Calculated properties

r2SCAN+U run on CaLaFeSbO6(1-11) surface (space group P1), terminated by a half-occupied layer of O, with O beneath, from the bulk band edges finished: surface ionization energy = 4.3 eV
RPA@r2SCAN run on Ta2Cu3 (space group I4/mmm) finished: energy of formation = 0.1 eV per atom
r2SCAN shifted to the HSE06 gap + spin-orbit coupling run on Ca8Bi4H2O (space group I4/mmm) finished: refractive index at 589 nm (across c) = 3.71, refractive index at 589 nm (along c) = 3.67
SevenNet-l3i5 (machine-learned potential) run on ordered Hf3Te0.5S0.5 (space group I222) (remark: doubtful) finished: energy of mixing from Hf3Te and Hf3S in the I-4 structure = 4.244 meV/atom
GGA-PBEsol run on ordered SnSe0.5Te0.5 (space group Pmm2) finished: lowest optical phonon at the zone centre (negative if imaginary) = -52.21 cm⁻¹
r2SCAN+rVV10 run on orthorhombic MgSiN2 (010) deposited on polar orthorhombic ZrO2 (110), lattice match 3 finished: work of separation = 2.31 J/m², shortest distance across = 1.66 Å, interface dipole = 0.755 eV
r²SCAN run on Li7CuCo8C32O32 (space group P-43m) finished: net moment = 0.0 μB per atom
r²SCAN run on La2RhSi3 (space group P6/mmm) finished: energy of formation = -1.0 eV per atom
HSE run on C26H22CuN4O10 (space group P-1) finished: computed band gap = 3.2 eV
r²SCAN run on MgFe2Al9 (space group P6/mmm) finished: nearest neighbours (Fe–Al) = 2.38 Å, nearest neighbours (Mg–Mg) = 3.27 Å
GGA-PBEsol run on ZrCrGaC (space group P3m1) finished: computed band gap = 0.0 eV
r2SCAN+rVV10 run on GeTaSe4 (space group C2/m) finished: quadrupole coupling size (Ta) = 744 MHz, highest NQR line (Ta) = 159 MHz
r2SCAN+rVV10 run on GeTeSe (space group P1) finished: mean electron mass = 0.45 electron masses
r2SCAN+rVV10 run on Rb3Sn4Br12 (space group Im-3) finished: states at the Fermi level per eV per atom of its element (Sn 5s) = 0.23, states at the Fermi level per eV per atom of its element (Sn 5p) = 0.074, states at the Fermi level per eV per atom of its element (Br 4p) = 0.11
r²SCAN run on Ca2LaAg3 (space group P4/mmm) (remark: metallic, and in good metals electrons carry most of the heat) finished: bulk over shear modulus = 2.58, longitudinal sound speed = 3.34 km/s, transverse sound speed = 1.69 km/s, mean sound speed = 1.89 km/s, Debye temperature = 191 K, minimum lattice thermal conductivity = 0.43 W/(m K)
r2SCAN+rVV10 with HSE06 band edges run on Mg2BrCl3 (space group R-3m), Sc on Mg's site, site 9e at 0.5 0 0, in the growth that favours it most finished: formation energy with Fermi level at valence band top (charge +1) = -3.73 eV, formation energy with Fermi level at valence band top (charge 0) = 0.55 eV, formation energy with Fermi level at valence band top (charge -1) = 7.09 eV